DFT results

| Crystal | Symmetry | Functional | Volume of the conventional unit cell [Å³] | Number of formula units Z |
|---|---|---|---|---|
| CdAg$_{2}$GeTe$_{4}$ | I$\bar{4}$ | PBEsol | 499.9 | 2 |